Ba-Bi compound Ba2Bi3 [C2/m]
functional: hybrid DFT (HSE06)
unit-cell volume: 389.5 Å³
number of atoms in the cell: 10

TiNbS4 (titanium niobium sulfide) [I4_1/a]
functional: PET-OMat-S (machine-learned potential)
unit-cell volume (Z = 4): 457.9 Å³

Nb-Pt compound NbPt5 [P2/m]
functional: DFT (r2SCAN)
unit-cell volume (6 atoms): 93.37 Å³
volume per atom: 15.56 Å³

Ca6Au2Si9 (calcium gold silicide) [Fmm2]
functional: DFT (r2SCAN)
unit-cell volume (Z = 8): 2992 Å³

Fe-Sn compound Fe5Sn3 [Cmmm]
functional: SevenNet-l3i5 (machine-learned potential)
remark: doubtful: it relaxed to a cell whose proportions differ from the given one's by over 8%
unit-cell volume: 241.5 Å³
number of atoms in the cell: 16

K3I2Br [P-3m1]
functional: DFT (r2SCAN)
unit-cell volume (6 atoms): 249.7 Å³

Zr3Ti3Ge2P [P-62m]
functional: r2SCAN+SOC
unit-cell volume (9 atoms): 157.7 Å³

Fe-Pt-Ni compound Fe9PtNi2 [P4/mmm]
functional: DFT (PBE)
unit-cell volume (12 atoms): 146.5 Å³

Rb2Na2Se (rubidium sodium selenide) [R-3m]
functional: DFT (r2SCAN)
unit-cell volume (hexagonal axes, 15 atoms): 739.8 Å³

NaBiO3 [C2/m]
functional: DFT (PBEsol)
unit-cell volume: 304.5 Å³
number of formula units Z: 4

Pd-Cu-Zn compound Pd6CuZn2 [Fmmm]
functional: DFT (r2SCAN)
unit-cell volume: 507.2 Å³
number of formula units Z: 4
volume per atom: 14.09 Å³

ErAu2 [I4/mmm]
functional: optB86b-vdW
unit-cell volume (Z = 2): 120.8 Å³
volume per atom: 20.14 Å³

Mn-Co-Ga compound Mn3Co4Ga [P4/mmm]
functional: DFT (PBEsol)
unit-cell volume (8 atoms): 89.17 Å³

CaLaN (calcium lanthanum nitride) [R3m]
functional: r2SCAN+rVV10
unit-cell volume (hexagonal axes, 9 atoms): 218.2 Å³
volume per atom: 24.24 Å³

NaAu3ZrTe4 [P-43m]
functional: DFT (PBEsol)
unit-cell volume (9 atoms): 272.2 Å³

Ta-Co-Al compound TaCo2Al [Fm-3m]
functional: DFT-LDA
remark: doubtful
unit-cell volume: 198.2 Å³
number of atoms in the cell: 16

CaNiSn [P4/nmm]
functional: DFT (r2SCAN)
unit-cell volume: 134.3 Å³
number of atoms in the cell: 6
volume per atom: 22.39 Å³

rutile-type beryllium difluoride [P4_2/mnm]
functional: DFT (r2SCAN)
unit-cell volume: 45.12 Å³
number of formula units Z: 2

Lu2Th(CN2)5 [Pmmm]
functional: DFT (r2SCAN)
unit-cell volume (18 atoms): 276.5 Å³
volume per atom: 15.36 Å³

LiNbO3-type manganese metastannate
functional: DFT (PBEsol)
unit-cell volume (hexagonal axes, Z = 6): 350.6 Å³
volume per atom: 11.69 Å³

Ti15Sn4WO40 (titanium tin tungsten oxide) [P1]
functional: r2SCANh
unit-cell volume (60 atoms): 645.6 Å³

Ba3SiN3 [R-3]
functional: MACE-MPA-0+D3(BJ) (machine-learned potential)
unit-cell volume (hexagonal axes, Z = 6): 910.4 Å³
volume per atom: 21.68 Å³

In3AlPSb3 [R3m]
functional: DFT (PBEsol)
unit-cell volume (hexagonal axes): 738.6 Å³
number of formula units Z: 3
volume per atom: 30.77 Å³

Rb2ThTi2O7 (rubidium thorium titanium oxide) [I4/mmm]
functional: DFT (r2SCAN)
unit-cell volume: 339.1 Å³
number of atoms in the cell: 24

Fe-Co-Ni compound FeCo5Ni6 [Immm]
functional: PET-OMat-S (machine-learned potential)
unit-cell volume: 261.4 Å³
number of atoms in the cell: 24

ordered PbS0.25Se0.75 [Pmm2]
functional: rev-vdW-DF2
unit-cell volume (8 atoms): 229.3 Å³

Ra3Fe2CmO9 [P-3m1]
functional: r2SCAN+U
unit-cell volume (15 atoms): 214.9 Å³

Ta-Pd compound TaPd2 [Cmcm]
functional: DFT (r2SCAN)
remark: doubtful
unit-cell volume (Z = 4): 189.4 Å³
volume per atom: 15.78 Å³

Li-Rh-Al compound Li2RhAl [F-43m]
functional: DFT (r2SCAN)
unit-cell volume: 213.3 Å³
number of formula units Z: 4
volume per atom: 13.33 Å³

ordered Sr0.5Ca0.5RuO4 [P-3m1]
functional: DFT (r2SCAN)
unit-cell volume (12 atoms): 211.9 Å³

ordered Sn0.2Ge0.1Si0.7 [Imm2]
functional: PET-OMat-S (machine-learned potential)
unit-cell volume: 468.8 Å³
number of atoms in the cell: 20

potassium yttrium carbonate [C2/c]
functional: DFT (r2SCAN)
unit-cell volume (40 atoms): 520.0 Å³
volume per atom: 13.00 Å³